DFT results

* AlCoCaO4 (Pnma, No. 62): r2SCAN meta-GGA total spin moment 0.00 μB/formula unit
* Bi2Pd (I4/mcm, No. 140): r2SCAN+rVV10 total spin moment 0.00 μB/formula unit
* HgMnRb2F6 (I4/mmm, No. 139): PBE+U total spin moment 0.00 μB/formula unit
* Cd5S5H2BrCl (Pmn21, No. 31): HSE06+D3 total spin moment 0.00 μB/formula unit
* VNi16Si7O32 (P-43m, No. 215): r2SCAN+U (remark: the magnetic order is undecided) total spin moment 1.00 μB/formula unit
* NaPdH2 (R-3m): r2SCAN meta-GGA total spin moment 0.00 μB/formula unit
* Cs3AsTe3 (C2/c, No. 15): r2SCAN+rVV10 total spin moment 0.00 μB/formula unit
* ThGaH (Cmcm): r2SCAN+rVV10 total spin moment 0.00 μB/formula unit
* hexagonal SnFe3: r2SCAN meta-GGA total spin moment 7.98 μB/formula unit
* HfTl2Te3 (P21/m, No. 11): HSE06 hybrid DFT total spin moment 0.00 μB/formula unit
* Zn3Cd12PbS16 (I-43m, No. 217): r2SCANh total spin moment 0.00 μB/formula unit
* Mn2CrO4 (Fd-3m): r2SCAN meta-GGA total spin moment 0.00 μB/formula unit
* PdFe3 (P2/m, No. 10): PBEsol+SOC (remark: another spin order may be lower) total spin moment 8.39 μB/formula unit
* SrTl4Rb4O5 (I4/mmm, No. 139): r2SCAN+rVV10 total spin moment 0.00 μB/formula unit
* SrPd9SbP4 (P63mc): r2SCAN meta-GGA total spin moment 0.00 μB/formula unit
* Ta2TiNiO8 (Cmm2, No. 35): DFT (PBE) total spin moment 0.00 μB/formula unit